C11H15N5OS2 [P-1] by r2SCAN+SOC => spin splitting of the valence band 0.00 meV, VB spin-splitting coefficient α 0.00 eV Å, spin splitting ΔCB 0.00 meV, spin-splitting parameter α of the conduction band 0.00 eV Å
Mg5Zn2Ga5 [C2/m] by DFT-r2SCAN => ρλ along the worst axis 12.3 ×10⁻¹⁶ Ω m²
ulexite (NaCaB5O6(OH)6·5H2O) by r2SCAN+rVV10 => computed smallest direct band-gap energy Eg,dir 5.88 eV
TaMoN2 [Pmm2], Pmm2 order with 33% unlike pairs by DFT (LDA) => density of electronic states g(E) within roughly 0.4 eV on either side of the Fermi level 0.398 states/eV per atom
LaPdP [P63/mmc] by optB88-vdW (remark: doubtful) => density of electronic states g(E) within roughly 0.4 eV on either side of the Fermi level 0.383 states/eV per atom
BaSrGaGeN [P21/m] by HSE06+SOC => intrinsic Seebeck coefficient at 300 K 272 uV/K, intrinsic Seebeck coefficient at 600 K 158 uV/K, intrinsic Seebeck coefficient at 900 K 116 uV/K
XA-type Mn2FeAl by DFT (LDA) (remark: doubtful) => heat of formation -0.15 eV atom⁻¹
Na2CuV2O4F6·2H2O [P21/c] by r2SCAN and HSE06 => frequency of the strongest IR mode 3581 cm⁻¹, intensity of the strongest IR band 855 km/mol, combined IR intensity of all vibrational modes 10500 km/mol, maximum polar-mode LO frequency ωLO 3603 cm⁻¹
SrMgCu2Ag2 [P-3m1] by DFT-r2SCAN => lowest Γ-point phonon frequency excluding acoustic modes (imaginary reported as negative) 60.00 cm⁻¹
C12H14I2N2O8 [P-1] by r2SCAN+rVV10 => nitrogen electric field gradient (Vzz) -2.16 ×10²¹ V/m², EFG asymmetry (N) 0.21, magnitude of the N quadrupole coupling constant 1.07 MHz, highest nuclear quadrupole resonance frequency of nitrogen 0.857 MHz, iodine electric field gradient (Vzz) 0.85 ×10²¹ V/m², EFG asymmetry (I) 0.88
HfSi [Cmcm] by DFT-r2SCAN => abs. cross section per particle volume (small sphere in water, 400–700 nm) 14 μm²/μm³, abs. cross section per particle volume (small sphere in water, 700–1350 nm) 5.3 μm²/μm³
V5Si3N [P63/mcm] by DFT-r2SCAN => heat of formation -0.78 eV atom⁻¹
CuPd2Te4 [C2/m] by DFT-r2SCAN => CIELAB lightness L* 88, CIELAB a* (+ red, − green) -1, CIELAB yellow-blue coordinate b* 9, metric chroma C*ab 9
CoPd14Tl5BH4 [P4/m] by DFT-r2SCAN => net magnetization 0.00 μB per atom
Sc2S2BrCl [Pmm2] by DFT-HSE06 => computed E_gap 3.06 eV
Ca(OH)Cl [P63mc], O-on-Cl antisite by DFT-HSE06 (remark: further charges may be stable) => E(0/−) - E_VBM 2.45 eV, E_CBM - E(0/−) 4.45 eV